Simulation summary

r2SCAN+rVV10 gives P4mm BaTiO3(100) on Pmna PdP2O6(210) a work of separation W_sep of 0.759 J/m², a shortest interatomic distance across the interface of 2.74 Å and an interface dipole of -3.68 eV. r2SCAN+rVV10 predicts that Pnma CaZrO3(010) on I4mm BaSrTi2O6(110) [perovskite (100)] has a work of separation W_sep of 3.02 J/m², a shortest interatomic distance across the interface of 1.91 Å and an interface dipole of -2.10 eV. r2SCAN+rVV10 predicts that I-42d MgGeP2(001) on Pm-3m KMgF3(100) has a work of separation W_sep of 0.661 J/m², a shortest interatomic distance across the interface of 1.99 Å and an interface dipole of 1.46 eV. r2SCAN+rVV10 predicts that α-W(111) deposited on Ir3Si4(100) has a work of separation W_sep of 4.79 J/m², a shortest interatomic distance across the interface of 2.43 Å and a work function difference (W minus Ir3Si4) of -0.45 eV. r2SCAN+rVV10 gives NbPd3(112) deposited on HfS3(001) (remark: this method failed a lab check: work of separation) a work of separation W_sep of 1.57 J/m². r2SCAN+rVV10 predicts that Fm-3m SrTe(100) on I41/amd LuVO4(110) has a work of separation W_sep of 0.46 J/m², a shortest interatomic distance across the interface of 2.53 Å and an interface dipole of -0.32 eV. r2SCAN+rVV10 predicts that I41/amd Sn(100) on Fm-3m ErSb(100) has a work of separation W_sep of 0.804 J/m², a shortest interatomic distance across the interface of 3.08 Å and a work function difference (Sn minus ErSb) of -0.0173 eV. r2SCAN+rVV10 gives F-43m TiPtSn(110) on P3121 Te(10-10) a work of separation W_sep of 1.54 J/m², a shortest interatomic distance across the interface of 2.68 Å and an interface dipole of -0.08 eV. r2SCAN+rVV10 gives SrCuAs(10-10) deposited on NaCl(100) a work of separation W_sep of 0.319 J/m², a shortest interatomic distance across the interface of 2.45 Å and an interface dipole of 0.880 eV. r2SCAN+rVV10 predicts that hexagonal NbN(10-11) deposited on SnO(001) (remark: this method failed a lab check: work of separation) has a work of separation W_sep of 1.56 J/m². r2SCAN+rVV10 gives TmIn3(100) deposited on AlInAs2(100) [zincblende (110)] (remark: this method failed a lab check: work of separation) a work of separation W_sep of 1.20 J/m². r2SCAN+rVV10 predicts that BaTe(100) deposited on Bi2O3(10-1) has a work of separation W_sep of 0.379 J/m², a shortest interatomic distance across the interface of 2.60 Å and an interface dipole of 0.390 eV. r2SCAN+rVV10 gives a Ru(0001) coating on N-terminated TaN(11−21) (ε-TaN structure) a work of separation W_sep of 3.43 J/m², a work of adhesion (capped at twice the metal surface energy) of 3.43 J/m², a Young contact angle θY of 87 deg and a film–substrate separation of 1.29 Å. r2SCAN+rVV10 gives CuCl(100) deposited on triclinic HfZrO4(001) [baddeleyite (001)] a work of separation W_sep of 0.92 J/m², a shortest interatomic distance across the interface of 1.99 Å and an interface dipole of 0.53 eV. r2SCAN+rVV10 predicts that MoN(10-10) deposited on NdS(100) has a work of separation W_sep of 1.90 J/m² and a shortest interatomic distance across the interface of 2.53 Å. r2SCAN+rVV10 gives Fe(110) deposited on Pt(111) a work of separation W_sep of 5.22 J/m², a shortest interatomic distance across the interface of 2.37 Å and a work function difference (Fe minus Pt) of -0.776 eV. r2SCAN+rVV10 gives Fm-3m PrN(100) on I-42d CuGaS2(101) a work of separation W_sep of 0.827 J/m², a shortest interatomic distance across the interface of 1.87 Å and an interface dipole of -1.16 eV. r2SCAN+rVV10 predicts that Si(110) deposited on CuGaS2(103), fit 4 has a work of separation W_sep of 1.79 J/m², a shortest interatomic distance across the interface of 2.14 Å and an interface dipole of -0.469 eV. r2SCAN+rVV10 predicts that RbF(100) deposited on Ba2SnO4(001) has a work of separation W_sep of 0.855 J/m², a shortest interatomic distance across the interface of 2.69 Å and an interface dipole of -0.377 eV. r2SCAN+rVV10 gives Na2Se(111) deposited on ScCl3(0001) a work of separation W_sep of 0.18 J/m², a shortest interatomic distance across the interface of 2.92 Å and an interface dipole of -0.30 eV. r2SCAN+rVV10 predicts that Pt2Si3(10-10) deposited on Sb2Se3(100) (remark: this method failed a lab check: work of separation) has a work of separation W_sep of 0.67 J/m². r2SCAN+rVV10 gives an Au(111) coating on TiN(001) (rock salt type) a work of separation W_sep of 1.76 J/m², a work of adhesion (capped at twice the metal surface energy) of 1.76 J/m², a Young contact angle θY of 63.9 deg and a film–substrate separation of 2.63 Å. r2SCAN+rVV10 gives Al4CO4(110) deposited on Ge(111) a work of separation W_sep of 0.901 J/m², a shortest interatomic distance across the interface of 1.90 Å and an interface dipole of 0.209 eV. r2SCAN+rVV10 gives Y3Ge4(001) deposited on Au(100), fit 3 a work of separation W_sep of 2.60 J/m², a shortest interatomic distance across the interface of 2.49 Å and a work function difference (Y3Ge4 minus Au) of -2.31 eV.